| Crystal | Space group | Method | Formation energy from the elements [eV/atom] |
|---|---|---|---|
| NaInGa2S4 | I4/m, tetragonal | DFT-LDA | -0.79 |